Computed values

With PBEsol+DMFT, we obtain for MoW₃GeSi₇ (space group P4mm, #99) a γ of 1.97 mJ/(mol K²). Calculations on PtNi2Al3 (space group P4/mmm) with PBEsol+DMFT yield a γ of 5.640 mJ/(mol K²). Calculations on Nb2CuCS2 (space group P3m1) (-1.5% biaxial strain in the (11-20) plane, other dimensions held) with PBEsol+DMFT yield a γ of 4.302 mJ/(mol K²). Calculations on a (101)-oriented RhTa surface (space group P4/mmm, #123) (4.6 Å film) with PBEsol+DMFT yield a γ of 6.574 mJ/(mol K²). With PBEsol+DMFT, we obtain for Ta₂TiHfGe₂ (space group P4mm, #99) a γ of 7.398 mJ/(mol K²). Calculations on Ti3NbAl12 (space group Im-3m) with PBEsol+DMFT yield a γ of 29.39 mJ/(mol K²). With PBEsol+DMFT, we obtain for VTiHfTe₆ (space group P3m1, #156) (+0.8% biaxial strain in the (0001) plane) a γ of 34.524 mJ/(mol K²). With PBEsol+DMFT, we obtain for B2 titanium aluminide (TiAl) (space group Pm-3m, #221) a γ of 7.362 mJ/(mol K²). With PBEsol+DMFT, we obtain for WTiGe₂Si₂ (space group F222, #22) a γ of 4.632 mJ/(mol K²). Calculations on ZrCo₂Si₂ (space group I4/mmm, #139) (-1.5% biaxial strain in the (100) plane) with PBEsol+DMFT yield a γ of 8.275 mJ/(mol K²). With PBEsol+DMFT, we obtain for Cu₄Ni₃Co (space group P-4m2, #115) a γ of 77.984 mJ/(mol K²). With PBEsol+DMFT, we obtain for Al₄Fe₃Ru (space group P4/mmm, #123) a γ of 40.888 mJ/(mol K²). With PBEsol+DMFT, we obtain for Ta₅NbC₆ (space group P-3m1, #164) a γ of 8.52 mJ/(mol K²). Calculations on a (10-10)-oriented Co₂Rh₇ surface (space group P-31m, #162) (7.9 Å film) with PBEsol+DMFT (remark: not the ground state) yield a γ of 92.79 mJ/(mol K²). With PBEsol+DMFT, we obtain for CdPdLa₂Sb₂O₂ (space group P-4m2, #115) (on the lattice of La2PdZnSb2O2) a γ of 5.000 mJ/(mol K²). With PBEsol+DMFT, we obtain for Mo3VSe3Te5 (space group P3m1) (at 1.5 GPa) a γ of 21.94 mJ/(mol K²). Calculations on AuAgCo₄Y₆ (space group I4/mmm, #139) with PBEsol+DMFT yield a γ of 34.99 mJ/(mol K²). With PBEsol+DMFT, we obtain for Fe₅Mn (space group Amm2, #38) a γ of 23.940 mJ/(mol K²). Calculations on Pt₃Mo (space group I4/mmm, #139) with PBEsol+DMFT yield a γ of 8.088 mJ/(mol K²). With PBEsol+DMFT, we obtain for chi-Fe₅C₂ a γ of 56.770 mJ/(mol K²). With PBEsol+DMFT, we obtain for PtCoW (space group Imm2, #44) a γ of 7.371 mJ/(mol K²). Calculations on Ru₃Ta₄ (space group P6/mmm, #191) with PBEsol+DMFT yield a γ of 30.051 mJ/(mol K²). Calculations on a (010)-oriented orthorhombic SnTi₃ surface (5.2 Å film) with PBEsol+DMFT yield a γ of 31.664 mJ/(mol K²). With PBEsol+DMFT, we obtain for MnB (space group I41/amd) a γ of 33.44 mJ/(mol K²). In experiments on MnB (Pnma), the Sommerfeld coefficient is 5.48 mJ/(mol K²). With PBEsol+DMFT, we obtain for the (010) surface of RuBiSb (space group P21/c) (10.2 Å film) a γ of 2.706 mJ/(mol K²). With PBEsol+DMFT, we obtain for pyrochlore Mo₂Y₂O₇ (+2% biaxial strain in the (001) plane, other dimensions held) a γ of 88.14 mJ/(mol K²). Calculations on ReVSn₂S₈ (space group Imm2, #44) with PBEsol+DMFT yield a γ of 5.04 mJ/(mol K²). Calculations on Co₂Si₃ (space group P-3m1, #164) with PBEsol+DMFT yield a γ of 4.615 mJ/(mol K²). Calculations on PdNi₂Co (space group P4/mmm, #123) (+2% biaxial strain in the (001) plane) with PBEsol+DMFT yield a γ of 110.40 mJ/(mol K²). Calculations on a thin (110)-oriented layer of Co₅Ir₄ (about 11 Å thick ({100} on the underlying cubic axes), with Ru for the outermost Co) with PBEsol+DMFT yield a γ of 52.038 mJ/(mol K²). Calculations on TaTi₂Si₃ (space group Pmmm, #47) with PBEsol+DMFT yield a γ of 9.636 mJ/(mol K²). With PBEsol+DMFT, we obtain for a thin (110)-oriented layer of AuSc (about 14 Å thick, with Ti for the outermost Sc) a γ of 13.362 mJ/(mol K²).